Al2 O9 Y4 (P2_1/c), (110) facet, top layer O (out of 3 O), then Y, 2 O (out of 3 O) and O, from the bulk band edges | r2SCAN meta-GGA | CBM depth below vacuum 1.08 eV
As5 Sb1 Sc6 (C2/m) | r2SCAN meta-GGA | K0 87 GPa
Cr1 Rh2 Se4 (P-1), substitutional Mn impurity at the Rh site (Mn_Rh), 1 of 8 replaced | r2SCAN+rVV10 (remark: doubtful: it includes the strain energy of another functional's geometry) | substitutional energy -0.82 eV
Ca2Mg3Sn4 (Cmce), 119Sn Mössbauer spectrum | r2SCAN meta-GGA | average Mössbauer isomer shift (IS) referenced to CaSnO3 or SnO2 2.24 mm/s
Cs2TeO4 (I-42m) | r2SCAN+D3(BJ)-ATM | atomic volume 33.2 Å³/atom
As1 Au2 In1 Se4 (P1) | r2SCAN+rVV10 | C11 50.6 GPa | C12 17.0 GPa | C13 28.6 GPa | C22 66.8 GPa | C23 20.0 GPa | C33 29.4 GPa
Al1 Sr3 Zn1 (Cmcm) | r2SCAN+rVV10 (remark: metallic, and in good metals electrons carry most of the heat) | Pugh's ratio B/G 1.47 | longitudinal speed of sound 3.56 km s⁻¹ | transverse elastic wave velocity vt 2.13 km s⁻¹ | average sound velocity 2.35 km s⁻¹ | Debye temperature (ΘD) 215 K | glass limit of κ_lat 0.41 W/m-K
Hf5 N2 Zr2 (C2/m), (010) facet, 6.6 Å slab | DFT (PBEsol) | work function Φ 3.55 eV
HfZrAu2Ga2 (P-6m2), (0001) surface, ending in half a plane of Zr over Ga | r2SCAN meta-GGA | surface energy 1.83 J m⁻²
C2 Ga1 Mo2 Ti1 (P6_3/mmc) | DFT (PBEsol) | K0 241 GPa
Zr2PdNiCu2In2 (P-4m2) | MACE-MPA-0 (machine-learned potential) | K0 125 GPa
Al6 Ir1 Ru1 Ta4 (P-3m1) | PBEsol+DMFT | largest persistent d-electron local moment in the paramagnet 0.117 Bohr magnetons | largest instantaneous d-shell moment m_inst 1.447 Bohr magnetons | mass enhancement m*/m 1.031
Cr4 O12 Pa1 Zn3 (Im-3) | r2SCAN+U | real part of the relative permittivity at 633 nm 6.7 | imaginary relative permittivity (2nk) at 633 nm 2.4
ilmenite-type MgSnO3, substitutional Al impurity at the Mg site (Al_Mg), in the growth regime where the defect forms most readily | r2SCAN with HSE06 band edges (remark: further charges may be stable) | formation energy ΔEf with the Fermi level at the center of the bandgap -0.30 eV
Sc2InAlN4 (P3m1) | PET-OMAD-S (machine-learned potential) | E_form -1.20 eV atom⁻¹
Zr8AlIn (P4/m) | r2SCAN+SOC | atomic volume 22.2 Å³/atom
As4 Hf2 Ni2 Pd2 Ti1 (Pm) | r2SCAN meta-GGA | C46 4.4 GPa
Ba2NpS6 (P42/nmc) | r2SCAN+rVV10 | average electron effective mass 3.40 m_0
Co1 P2 Ru1 Y1 (I-4m2) | r2SCAN meta-GGA | perceptual lightness L* 75 | color coordinate a* -3 | b* coordinate in CIELAB colour space 4 | C*ab 4
Ag3 S2 Se2 V1 (Cmm2) | DFT (PBEsol) (remark: doubtful) | static dielectric constant κ 7.2
Cd1 Ho1 O4 Rh1 (Imma) | r2SCAN meta-GGA | C44 42.2 GPa | C55 40.3 GPa | C66 31.3 GPa
La5O2NS4 (C2/m), O on N's site | r2SCAN with HSE06 band edges (remark: further charges may be stable) | (+/0) level's depth below the conduction band minimum 0.04 eV
Zr2Co2Sn (Cmmm) | r2SCAN meta-GGA | largest magnetic moment from the spin density integrated over an atomic sphere 1.22 Bohr magnetons
Cu1 S1 Sc1 Se2 Sr1 (Cmcm) | r2SCAN shifted to the HSE06 gap | calculated onset energy in excess of the band gap Eg 0.47 eV | direct absorption edge (α = 10 μm⁻¹) 3.00 eV | absorption coefficient at 589 nm from direct transitions 1.1 per μm | maximum theoretical PV efficiency for a 0.5-micrometer-thick absorber (direct absorption only) 14.2 %
Cu1 Fe1 La2 N1 (P4/mmm) | r2SCAN meta-GGA | interband imaginary permittivity ε″ at 3 eV 9.7 | interband imaginary permittivity ε″ at 5 eV 6.5
Cl8 In1 K2 Tl1 (I-4), external pressure of 3 GPa | r2SCAN+D3(BJ)-ATM | average high-frequency dielectric constant 3.028 | static refractive index n(0) averaged over directions 1.740 | ne − no -0.012
Gd3SbO7 (Cmcm) | r2SCAN meta-GGA | antiferromagnetic ordering temperature 1.3 K | T_MFA 7.8 K | paramagnetic Curie temperature θp -17 K
Au1 Pd2 Zn3 (P4/mmm), external pressure of 2.5 GPa | HSE06 hybrid DFT | atomic volume 14.5 Å³/atom
Br6 Cs1 Y1 Zn1 (P312) | r2SCAN+rVV10 | E_form -1.71 eV atom⁻¹
C4 Fe1 La3 (C2/m) | r2SCAN meta-GGA | worst-axis resistivity scaling figure of merit ρ0 × λ 42.9 ×10⁻¹⁶ Ω m² | degree of transport spin polarisation -33 %
Rb2Ga2SiGe (P-6m2) | r2SCAN meta-GGA | lowest optical phonon frequency at Γ (imaginary shown as negative) 44.50 cm^-1
Ba2 O7 Sr1 Ti2 (I4/mmm), electron transport | HSE06 + SOC | maximum PF/τ at 300 K 7.3 ×10¹⁰ W/(m K² s) | maximum PF/τ at 600 K 19 ×10¹⁰ W/(m K² s) | maximum PF/τ at 900 K 29 ×10¹⁰ W/(m K² s)